Computed values

1. GePd2SiTi2 (R3m, rhombohedral): PET-OMat-S (machine-learned potential) cell volume (hexagonal axes) 310.5 Å³, number of formula units Z 3
2. chalcopyrite AgAlTe2: PET-OMat-S (machine-learned potential) cell volume 503.5 Å³, number of atoms in the cell 16